Ti3S4 in P63/m
functional: GGA-PBEsol
unit cell volume (14 atoms): 254.8 Å³

rock-salt SnS in Fm-3m
functional: r²SCAN
unit cell volume (Z = 4): 195.1 Å³

hexagonal diamond Si
functional: PET-OMAD-S (machine-learned potential)
unit cell volume (4 atoms): 80.12 Å³

tetragonal Au3 Te4 V1 in P-42m
functional: r²SCAN
unit cell volume (8 atoms): 220.9 Å³

monoclinic K2 La1 O4 Tl1 in P2/m
functional: r²SCAN
unit cell volume (Z = 1): 137.2 Å³
volume per atom: 17.15 Å³

cubic Ru2 Si1 V1 in Fm-3m
functional: r2SCAN-L
remark: not the ground state
unit cell volume (Z = 4): 208.4 Å³

hexagonal Cu2 Pd1 Sn1 in P-6m2
functional: GGA-PBEsol
unit cell volume: 65.82 Å³
number of formula units Z: 1

rhombohedral Al2 Pt1 Sr1 in R-3m
functional: BEEF-vdW
unit cell volume (hexagonal axes): 281.3 Å³
number of formula units Z: 3

orthorhombic Au2 Ge1 Mg1 Sr1 in Imm2
functional: HSE
unit cell volume: 225.5 Å³
number of atoms in the cell: 10
volume per atom: 22.55 Å³

orthorhombic Ge1 N1 O2 Y1 in Imma
functional: GGA-PBEsol
unit cell volume: 214.5 Å³
number of atoms in the cell: 20

tetragonal Ni2 Sb2 Th1 in P4/nmm
functional: r²SCAN
unit cell volume (10 atoms): 197.5 Å³
volume per atom: 19.75 Å³

monoclinic Cd1 P1 S2 Se1 in C2/m
functional: r2SCAN+D3(BJ)
unit cell volume (20 atoms): 465.6 Å³